DFT results

At the a symmetry test for piezoelectricity level, orthorhombic Al(HF₂)F₂ (space group Cccm, #66) shows a max. piezoelectric shear coefficient d_shear of 0.0 pC/N.